Calculated properties

Crystal  Symmetry  Case  Theory  Remark  Result
intermetallic Mg₁₄CuAl  P-6m2, hexagonal  neutral interstitial Al, 48-site supercell, all Δμ = 0 relative to the elemental phases  PET-OMat-S (machine-learned potential)  -  formation enthalpy 0.19 eV
trititanium aluminide (0001) deposited on barium orthostannate (001)  -  -  r²SCAN+rVV10  -  minimum distance across the interface d_min 1.81 Å; interface dipole 2.93 eV
bismuth copper fluoride Bi₂CuF₁₂  P-1, triclinic  -  r²SCAN+rVV10  -  Cu local moment 0.80 μB
SrH₂SnO₂BrCl  Cm, monoclinic  -  MACE-MPA-0 (machine-learned potential)  -  frequency of the lowest Γ-point optical mode (negative values denote imaginary frequencies) 57.26 cm⁻¹
LuBi2O4I  P4/mmm  -  r2SCAN  -  root mean square atomic displacement (Lu, ∥ c, 298 K) 0.089 Å; Lu RMS displacement ⊥ c at 298 K 0.073 Å; root mean square atomic displacement (Bi, ∥ c, 298 K) 0.077 Å; Bi RMS displacement ⊥ c at 298 K 0.074 Å; root mean square atomic displacement (O, ∥ c, 298 K) 0.096 Å; O RMS displacement ⊥ c at 298 K 0.081 Å
TbMn2Si2  I4/mmm  -  r2SCAN  -  relative volume increase due to zero-point motion 0.63 % of volume; V(300 K) 16.85 Å³/atom; theoretical density at a temperature of 300 K 6.41 g/cm3; static bulk modulus B0 86 GPa; bulk modulus B at 0 K 85 GPa; bulk modulus B at 300 K 83 GPa
intermetallic NbNi₁₂Ga₃  P4/mmm, tetragonal  -  r²SCAN + spin-orbit coupling  -  spin magnetization 0.12 T
KGeSb  P3m1, trigonal  -  HSE06  -  calculated minimum direct band gap 0.605 eV; directionally averaged hole effective mass (harmonic mean) 0.255 mₑ
AgTl₂AsSe₄  P1, triclinic  Pb atom occupying an Ag lattice site, 1 of 4 replaced  MS0  -  calculated largest energy gap near the Fermi level 0.890 eV; calculated energy gap between occupied and unoccupied states 0.000 eV
Ni23B6  Fm-3m  (111) surface  r2SCAN  -  surface energy 2.28 J m-2
intermetallic Y₃Ni₂Zn₃  P-62m, hexagonal  -  PBEsol  -  enthalpy of formation -0.38 eV per atom
zirconium platinum gallium antimonide Zr₂Pt₂GaSb  I-42d, tetragonal  N atom occupying a Sb lattice site  r²SCAN with HSE06 band edges  -  E_ZPL (hole capture, initial charge -1) 0.78 eV; relaxation energy for hole capture in charge state -1 0.08 eV; emission maximum assuming radiative hole capture by a center of charge -1 0.70 eV; emission bandwidth at 300 K for hole capture by a center of charge -1 0.15 eV
intermetallic ZrAgZn₂  Fm-3m, cubic  -  r2SCAN  -  nearest-neighbour Ag–Zn distance 2.78 Å; nearest-neighbour Zr–Zn distance 2.78 Å
intermetallic Sc₇Bi  Fm-3m, cubic  -  r2SCAN  -  bismuth electric field gradient (Vzz) 0.00 ×10²¹ V/m²
SrSn(010) deposited on barium magnesium fluoride (010)  -  -  r²SCAN+rVV10  this method failed a lab check: work of separation  work of separation per unit area 0.408 J m-2
La6Bi5Sb  C2/m  -  HSE06  -  calculated bandgap energy 0.00 eV
Zr3TiIn2  Cmmm  -  r2SCAN  -  real part of the dielectric constant at a wavelength of 633 nm -2.2; imaginary part of the relative permittivity at 633 nm 23
gallium-germanium-arsenic-tellurium glass (15 at.% Ga, 9 at.% Ge, 20 at.% As and 56 at.% Te)  -  -  r²SCAN+rVV10  a learned potential made the glass; this method failed its lab check; its conductivities tend to be low  κAF at 300 K 0.132 W m-1 K-1; thermal diffusivity α at 300 K 0.108 mm²/s
hafnium palladium telluride HfPd₂Te₆  P-3m1, trigonal  Br atom occupying a Te lattice site (site 2 of 3), 1 of 24 replaced  optB88-vdW  -  average DOS within approximately ±0.4 eV of the Fermi level 0.445 states/eV per atom
MgFe(SeO₄)₂  I-4m2, tetragonal  -  r²SCAN+U and HSE06  -  maximum longitudinal piezoelectric modulus e 0.21 C/m²; highest longitudinal piezoelectric charge constant d 3.5 pC/N; largest shear piezoelectric strain coefficient 8.5 pC/N; hydrostatic charge coefficient dh (absolute value) 0.0 pC/N; longitudinal piezoelectric g constant maximised over direction 36.5 mV m/N; maximum thickness-mode electromechanical coupling coefficient k_t² 0.3 %
iron chromium fluoride FeCrF₆  R-3, rhombohedral  -  r²SCAN+U and HSE06  -  static dielectric constant κ 6.7
ZrTi4Ga2  Cmmm  -  r2SCAN  -  plasma energy ħω_p 2.93 eV; RMS Fermi velocity 3.02 ×10⁵ m/s; ρ0 × λ 18.5 ×10⁻¹⁶ Ω m²; minimum plasma frequency 1.78 eV; ωp,max 3.92 eV; resistivity × MFP along the best axis 10.4 ×10⁻¹⁶ Ω m²
intermetallic Li₆Au₅Zn  C2/m, monoclinic  -  r2SCAN  -  average Bader charge of Li 0.86 e; average Bader charge of Au -1.00 e; average Bader charge of Zn -0.14 e
palladium platinum arsenide PdPt₅As  P4/mmm, tetragonal  -  r2SCAN  -  enthalpy of formation -0.11 eV per atom
BaYS2  R-3m  -  r²SCAN+rVV10  -  real part of the dielectric constant at a wavelength of 633 nm -0.70; imaginary part of the relative permittivity at 633 nm 0.72
Sc₄GaSe₂S  P2/m, monoclinic  -  r2SCAN  -  single-crystal elastic constant C46 20.0 GPa
SrAl4O7  Pmn21  (100) surface, ending in Al over 2 O, from the bulk band edges  r2SCAN  -  surface ionisation energy 7.15 eV
Pd3Au2Ge  Cmmm  -  r2SCAN  -  R(450 nm) 49 %; R(550 nm) 57 %; R(633 nm) 60 %; R(650 nm) 60 %
Tl₃BSe₂S  P2₁/m, monoclinic  -  r²SCAN+rVV10  -  average Bader charge of Tl 0.55 e; average Bader charge of B 1.22 e; average Bader charge of Se -0.85 e; average Bader charge of S -1.19 e
calcium tin fluoride CaSnF₆  R-3, rhombohedral  interstitial F  r²SCAN with HSE06 band edges  -  no. of unpaired electrons for defect charge 0 1; no. of unpaired electrons for defect charge -1 0.00
InAl₃As₃Sb  Cm, monoclinic  -  PBEsol  -  CBM effective mass 0.08 mₑ
rubidium indium antimonide Rb₃InSb₂  Ibam, orthorhombic  -  HSE06  -  calculated minimum direct band gap 1.25 eV; calculated SOC-corrected band gap 1.11 eV; calculated min. direct gap (incl. SOC) 1.11 eV